Calculations on interstitial H (H_i) in CCsNS in No. 62 with r²SCAN+rVV10 with HSE06 band edges yield a ZPL energy for electron capture by the +1 charge state of 2.75 eV, a relaxation energy E_rel (electron capture, initial charge +1) of 1.37 eV, an average vibrational quantum for electron capture by a centre of charge +1 of 77 meV, a classical CC-diagram barrier to nonradiative electron trapping by a defect of charge +1 of 0.35 eV, a vertical emission energy for radiative electron capture by the +1 state of 1.38 eV and a luminescence band width at 300 K for capture of an electron by the defect with charge +1 of 0.80 eV. With r²SCAN with HSE06 band edges, we obtain for N on O's site in NdBi2O4Br in P4/mmm a no-phonon line energy for hole trapping by the defect in charge state -1 of 1.41 eV, a relaxation energy for hole capture in charge state -1 of 0.92 eV, an average phonon energy ⟨ħω⟩ for hole trapping at a defect of charge -1 of 36 meV, a Huang–Rhys factor S (lower bound, hole capture, q = -1) of 25.6 and a classical barrier for nonradiative hole capture in charge state -1 of 0.07 eV. With r²SCAN with HSE06 band edges, we obtain for Al on Ge's site in BaGeOF4 in Pbcm (remark: further charges may be stable) a ZPL energy for electron capture by the 0 charge state of 4.16 eV, a relaxation energy E_rel (electron capture, initial charge 0) of 1.55 eV, an average vibrational quantum for electron capture by a centre of charge 0 of 56 meV, a lower limit on the Huang–Rhys factor for electron capture by a center of charge 0 of 27.7, a classical CC-diagram barrier to nonradiative electron trapping by a defect of charge 0 of 1.09 eV and a vertical emission energy for radiative electron capture by the 0 state of 2.60 eV. Calculations on Cl on the O site (Cl_O) in NASICON NaO12P3Sn2 in No. 167 (Wyckoff site 36f, x = 0.02, y = 0.19, z = 0.91) with r²SCAN with HSE06 band edges yield a no-phonon line energy for hole trapping by the defect in charge state -1 of 3.78 eV, a relaxation energy for hole capture in charge state -1 of 1.41 eV, an average phonon energy ⟨ħω⟩ for hole trapping at a defect of charge -1 of 76 meV, a classical barrier for nonradiative hole capture in charge state -1 of 1.00 eV, an emission peak energy for radiative hole capture in charge state -1 of 2.37 eV and a luminescence band width at 300 K for capture of a hole by the defect with charge -1 of 0.81 eV. Calculations on an O self-interstitial (O_i) in Lu2O7Si2 in No. 12 with r²SCAN with HSE06 band edges (remark: further charges may be stable) yield a ZPL energy for electron capture by the 0 charge state of 3.88 eV and a relaxation energy E_rel (electron capture, initial charge 0) of 4.22 eV. With r²SCAN+rVV10 with HSE06 band edges, we obtain for a S vacancy defect (Vac_S) in GaS in No. 166 a no-phonon line energy for hole trapping by the defect in charge state -1 of 1.48 eV, a relaxation energy for hole capture in charge state -1 of 0.49 eV, an average phonon energy ⟨ħω⟩ for hole trapping at a defect of charge -1 of 24 meV, a Huang–Rhys factor S (lower bound, hole capture, q = -1) of 20.5, a classical barrier for nonradiative hole capture in charge state -1 of 0.51 eV and an emission peak energy for radiative hole capture in charge state -1 of 0.99 eV. Calculations on Na on Ca's site in LiCaYBr6 in P-31c with r²SCAN+rVV10 with HSE06 band edges (remark: further charges may be stable) yield a ZPL energy for electron capture by the 0 charge state of 4.13 eV, a relaxation energy E_rel (electron capture, initial charge 0) of 1.20 eV, an average vibrational quantum for electron capture by a centre of charge 0 of 20 meV, a lower limit on the Huang–Rhys factor for electron capture by a center of charge 0 of 59.1, a classical CC-diagram barrier to nonradiative electron trapping by a defect of charge 0 of 1.77 eV and a vertical emission energy for radiative electron capture by the 0 state of 2.92 eV. Calculations on Rh on the Ti site (Rh_Ti) in rutile O2Ti with DFT-HSE06 yield a ZPL energy for electron capture by the 0 charge state of 2.23 eV, a relaxation energy E_rel (electron capture, initial charge 0) of 0.70 eV, an average vibrational quantum for electron capture by a centre of charge 0 of 85 meV, a lower limit on the Huang–Rhys factor for electron capture by a center of charge 0 of 8.3, a classical CC-diagram barrier to nonradiative electron trapping by a defect of charge 0 of 0.83 eV and a vertical emission energy for radiative electron capture by the 0 state of 1.53 eV. With r²SCAN+rVV10 with HSE06 band edges, we obtain for a S vacancy defect (Vac_S) in MoS2Se2W in No. 187 (remark: further charges may be stable) a no-phonon line energy for hole trapping by the defect in charge state -1 of 1.01 eV, a relaxation energy for hole capture in charge state -1 of 0.11 eV, an average phonon energy ⟨ħω⟩ for hole trapping at a defect of charge -1 of 22 meV, a Huang–Rhys factor S (lower bound, hole capture, q = -1) of 4.8, a classical barrier for nonradiative hole capture in charge state -1 of 1.89 eV and an emission peak energy for radiative hole capture in charge state -1 of 0.90 eV. Calculations on Al on Ge's site in MgGeN2 in Cm (site 2a at 0.75 0 0.27) with r²SCAN with HSE06 band edges (remark: further charges may be stable) yield a ZPL energy for electron capture by the 0 charge state of 2.15 eV, a relaxation energy E_rel (electron capture, initial charge 0) of 0.56 eV, an average vibrational quantum for electron capture by a centre of charge 0 of 62 meV, a lower limit on the Huang–Rhys factor for electron capture by a center of charge 0 of 8.9, a classical CC-diagram barrier to nonradiative electron trapping by a defect of charge 0 of 1.15 eV and a vertical emission energy for radiative electron capture by the 0 state of 1.60 eV. With r²SCAN with HSE06 band edges, we obtain for Ti on the Zn site (Ti_Zn) in LN-type O3TiZn (remark: further charges may be stable) a no-phonon line energy for hole trapping by the defect in charge state +1 of 3.50 eV, a relaxation energy for hole capture in charge state +1 of 0.57 eV, an average phonon energy ⟨ħω⟩ for hole trapping at a defect of charge +1 of 80 meV, a Huang–Rhys factor S (lower bound, hole capture, q = +1) of 7.1, a classical barrier for nonradiative hole capture in charge state +1 of 3.79 eV and an emission peak energy for radiative hole capture in charge state +1 of 2.93 eV. Calculations on a S self-interstitial (S_i) in Hg3S4Zn in No. 215 with r²SCAN+rVV10 with HSE06 band edges (remark: further charges may be stable) yield a no-phonon line energy for hole trapping by the defect in charge state +1 of 0.53 eV and a relaxation energy for hole capture in charge state +1 of 0.88 eV. With DD-RSH-CAM, we obtain for Mo on the Zr site (Mo_Zr) in tetragonal O2Zr a no-phonon line energy for hole trapping by the defect in charge state 0 of 3.38 eV, a relaxation energy for hole capture in charge state 0 of 1.40 eV, an average phonon energy ⟨ħω⟩ for hole trapping at a defect of charge 0 of 63 meV, a Huang–Rhys factor S (lower bound, hole capture, q = 0) of 22.3, a classical barrier for nonradiative hole capture in charge state 0 of 0.70 eV and an emission peak energy for radiative hole capture in charge state 0 of 1.98 eV. With r²SCAN with HSE06 band edges, we obtain for Mg on the Al site (Mg_Al) in Al7GaN8 in No. 8 (at (0.09, 0, 0.67), Wyckoff 2a) (remark: further charges may be stable) a ZPL energy for electron capture by the 0 charge state of 4.20 eV, a relaxation energy E_rel (electron capture, initial charge 0) of 0.60 eV, an average vibrational quantum for electron capture by a centre of charge 0 of 73 meV, a lower limit on the Huang–Rhys factor for electron capture by a center of charge 0 of 8.2, a classical CC-diagram barrier to nonradiative electron trapping by a defect of charge 0 of 5.36 eV and a vertical emission energy for radiative electron capture by the 0 state of 3.60 eV. With r²SCAN+rVV10 with HSE06 band edges, we obtain for Cl on the F site (Cl_F) in F7PSn in No. 1 (at (0.54, 0.92, 0.87), Wyckoff 1a) a ZPL energy for electron capture by the +1 charge state of 4.34 eV, a relaxation energy E_rel (electron capture, initial charge +1) of 1.73 eV, an average vibrational quantum for electron capture by a centre of charge +1 of 47 meV, a lower limit on the Huang–Rhys factor for electron capture by a center of charge +1 of 37.0, a classical CC-diagram barrier to nonradiative electron trapping by a defect of charge +1 of 0.99 eV and a vertical emission energy for radiative electron capture by the +1 state of 2.61 eV. Calculations on Mg on the Li site (Mg_Li) in CsLiO4S in No. 62 with r²SCAN with HSE06 band edges (remark: The perfect crystal gains by a distortion that a defect or a carrier set off in another calculation, so it is probably unstable at 0 K, and these numbers are for the undistorted form) yield a no-phonon line energy for hole trapping by the defect in charge state 0 of 6.23 eV, a relaxation energy for hole capture in charge state 0 of 1.79 eV, an average phonon energy ⟨ħω⟩ for hole trapping at a defect of charge 0 of 47 meV, a Huang–Rhys factor S (lower bound, hole capture, q = 0) of 38.3, a classical barrier for nonradiative hole capture in charge state 0 of 2.75 eV and an emission peak energy for radiative hole capture in charge state 0 of 4.44 eV. Calculations on a N self-interstitial (N_i) in CCaN2 in No. 166 with r²SCAN with HSE06 band edges yield a ZPL energy for electron capture by the 0 charge state of 2.82 eV, a relaxation energy E_rel (electron capture, initial charge 0) of 1.43 eV, an average vibrational quantum for electron capture by a centre of charge 0 of 91 meV, a lower limit on the Huang–Rhys factor for electron capture by a center of charge 0 of 15.8, a classical CC-diagram barrier to nonradiative electron trapping by a defect of charge 0 of 0.33 eV and a vertical emission energy for radiative electron capture by the 0 state of 1.38 eV. Calculations on F on the O site (F_O) in mullite-type Al4Bi2O9 (Wyckoff site 4g, x = 0.14, y = 0.07, z = 0) with r²SCAN with HSE06 band edges (remark: further charges may be stable) yield a no-phonon line energy for hole trapping by the defect in charge state 0 of 3.53 eV, a relaxation energy for hole capture in charge state 0 of 1.19 eV, an average phonon energy ⟨ħω⟩ for hole trapping at a defect of charge 0 of 42 meV, a Huang–Rhys factor S (lower bound, hole capture, q = 0) of 28.3, a classical barrier for nonradiative hole capture in charge state 0 of 1.16 eV and an emission peak energy for radiative hole capture in charge state 0 of 2.34 eV. With r²SCAN with HSE06 band edges, we obtain for I on the Se site (I_Se) in B4Ba2Se13 in No. 14 (on the 4e position, fractional coordinates 0.46, 0.23, 0.94) a ZPL energy for electron capture by the 0 charge state of 1.28 eV, a relaxation energy E_rel (electron capture, initial charge 0) of 0.69 eV, an average vibrational quantum for electron capture by a centre of charge 0 of 23 meV, a lower limit on the Huang–Rhys factor for electron capture by a center of charge 0 of 29.7, a classical CC-diagram barrier to nonradiative electron trapping by a defect of charge 0 of 0.13 eV and a vertical emission energy for radiative electron capture by the 0 state of 0.59 eV. With r²SCAN+rVV10 with HSE06 band edges, we obtain for Si on the Al site (Si_Al) in Al2InSb3 in No. 9 (at (0.0, 0.42, 1.0), Wyckoff 4a) a no-phonon line energy for hole trapping by the defect in charge state -1 of 1.18 eV and a relaxation energy for hole capture in charge state -1 of 1.09 eV. With r²SCAN+rVV10 with HSE06 band edges, we obtain for a H vacancy defect (Vac_H) in C12H12CdCl2N2O2 in No. 2 (crystallographic site 2i, (x, y, z) = (0.08, 0.91, 0.7)) a no-phonon line energy for hole trapping by the defect in charge state 0 of 2.09 eV. With r²SCAN with HSE06 band edges, we obtain for Ga on the Ge site (Ga_Ge) in alpha-PbO2-type GeO2 (remark: further charges may be stable) a ZPL energy for electron capture by the 0 charge state of 2.77 eV, a relaxation energy E_rel (electron capture, initial charge 0) of 1.13 eV, an average vibrational quantum for electron capture by a centre of charge 0 of 62 meV, a lower limit on the Huang–Rhys factor for electron capture by a center of charge 0 of 18.2, a classical CC-diagram barrier to nonradiative electron trapping by a defect of charge 0 of 0.60 eV and a vertical emission energy for radiative electron capture by the 0 state of 1.64 eV. Calculations on Se on the Bi site (Se_Bi) in tetradymite-type Bi2SeTe2 with r²SCAN+rVV10 with HSE06 band edges yield a ZPL energy for electron capture by the +1 charge state of 0.42 eV, a relaxation energy E_rel (electron capture, initial charge +1) of 0.49 eV, an average vibrational quantum for electron capture by a centre of charge +1 of 7 meV, a lower limit on the Huang–Rhys factor for electron capture by a center of charge +1 of 69.3 and a classical CC-diagram barrier to nonradiative electron trapping by a defect of charge +1 of 0.00 eV. Calculations on S on Cl's site in NbSeCl3 in P2/c (site 4g at 0.25 0.05 0.8) with r²SCAN+rVV10 with HSE06 band edges yield a no-phonon line energy for hole trapping by the defect in charge state -1 of 0.96 eV, a relaxation energy for hole capture in charge state -1 of 0.33 eV and an emission peak energy for radiative hole capture in charge state -1 of 0.63 eV. Calculations on Te on the In site (Te_In) in In2O6Te in No. 150 (Wyck. 3f, x/a = 0.71, y/b = 0, z/c = 0.5) with r²SCAN with HSE06 band edges (remark: further charges may be stable) yield a no-phonon line energy for hole trapping by the defect in charge state +1 of 1.77 eV, a relaxation energy for hole capture in charge state +1 of 0.82 eV, an average phonon energy ⟨ħω⟩ for hole trapping at a defect of charge +1 of 62 meV, a Huang–Rhys factor S (lower bound, hole capture, q = +1) of 13.1, a classical barrier for nonradiative hole capture in charge state +1 of 0.28 eV and an emission peak energy for radiative hole capture in charge state +1 of 0.95 eV. With r²SCAN with HSE06 band edges, we obtain for an O vacancy defect (Vac_O) in alpha-NbO2 (Wyckoff site 16f, x = 0.12, y = 0.01, z = 0.26) (remark: further charges may be stable; The perfect crystal gains by a distortion that a defect or a carrier set off in another calculation, so it is probably unstable at 0 K, and these numbers are for the undistorted form) a no-phonon line energy for hole trapping by the defect in charge state 0 of 0.87 eV, a relaxation energy for hole capture in charge state 0 of 0.24 eV, an average phonon energy ⟨ħω⟩ for hole trapping at a defect of charge 0 of 41 meV, a Huang–Rhys factor S (lower bound, hole capture, q = 0) of 5.9, a classical barrier for nonradiative hole capture in charge state 0 of 0.40 eV and an emission peak energy for radiative hole capture in charge state 0 of 0.62 eV. Calculations on a N vacancy defect (Vac_N) in N8O6P6Sr3 in No. 147 (Wyckoff site 6g, x = 0.03, y = 0.33, z = 0.39) with r²SCAN with HSE06 band edges (remark: further charges may be stable) yield a ZPL energy for electron capture by the 0 charge state of 3.02 eV, a relaxation energy E_rel (electron capture, initial charge 0) of 1.41 eV, an average vibrational quantum for electron capture by a centre of charge 0 of 73 meV, a lower limit on the Huang–Rhys factor for electron capture by a center of charge 0 of 19.4, a classical CC-diagram barrier to nonradiative electron trapping by a defect of charge 0 of 0.46 eV and a vertical emission energy for radiative electron capture by the 0 state of 1.61 eV. Calculations on Ho on the Al site (Ho_Al) in Al4C2SSe in No. 82 with r²SCAN with HSE06 band edges yield a ZPL energy for electron capture by the +1 charge state of 1.45 eV, a relaxation energy E_rel (electron capture, initial charge +1) of 0.48 eV, an average vibrational quantum for electron capture by a centre of charge +1 of 41 meV, a lower limit on the Huang–Rhys factor for electron capture by a center of charge +1 of 11.6, a classical CC-diagram barrier to nonradiative electron trapping by a defect of charge +1 of 0.50 eV and a vertical emission energy for radiative electron capture by the +1 state of 0.97 eV. With r²SCAN with HSE06 band edges, we obtain for a S vacancy defect (Vac_S) in BeHgS2 in No. 122 (remark: further charges may be stable) a no-phonon line energy for hole trapping by the defect in charge state +1 of 1.46 eV, a relaxation energy for hole capture in charge state +1 of 1.35 eV, an average phonon energy ⟨ħω⟩ for hole trapping at a defect of charge +1 of 10 meV, a Huang–Rhys factor S (lower bound, hole capture, q = +1) of 138.8 and a classical barrier for nonradiative hole capture in charge state +1 of 0.00 eV. With r²SCAN with HSE06 band edges, we obtain for Mg on the Sc site (Mg_Sc) in O12Sc6Te in No. 148 (remark: further charges may be stable) a ZPL energy for electron capture by the 0 charge state of 4.23 eV, a relaxation energy E_rel (electron capture, initial charge 0) of 1.18 eV, an average vibrational quantum for electron capture by a centre of charge 0 of 60 meV, a lower limit on the Huang–Rhys factor for electron capture by a center of charge 0 of 19.8, a classical CC-diagram barrier to nonradiative electron trapping by a defect of charge 0 of 1.95 eV and a vertical emission energy for radiative electron capture by the 0 state of 3.04 eV. With r²SCAN+rVV10 with HSE06 band edges, we obtain for Al on the Ti site (Al_Ti) in Ba2S4Ti in No. 11 a ZPL energy for electron capture by the 0 charge state of 2.15 eV, a relaxation energy E_rel (electron capture, initial charge 0) of 0.73 eV, an average vibrational quantum for electron capture by a centre of charge 0 of 32 meV, a lower limit on the Huang–Rhys factor for electron capture by a center of charge 0 of 23.0, a classical CC-diagram barrier to nonradiative electron trapping by a defect of charge 0 of 0.69 eV and a vertical emission energy for radiative electron capture by the 0 state of 1.42 eV. With r²SCAN with HSE06 band edges, we obtain for F on the O site (F_O) in BaO9Si3Sn in No. 188 (12l Wyckoff site, x = 0.09, y = 0.41, z = 0.11) a no-phonon line energy for hole trapping by the defect in charge state -1 of 4.30 eV, a relaxation energy for hole capture in charge state -1 of 2.71 eV, an average phonon energy ⟨ħω⟩ for hole trapping at a defect of charge -1 of 45 meV, a classical barrier for nonradiative hole capture in charge state -1 of 0.24 eV, an emission peak energy for radiative hole capture in charge state -1 of 1.60 eV and a luminescence band width at 300 K for capture of a hole by the defect with charge -1 of 0.98 eV.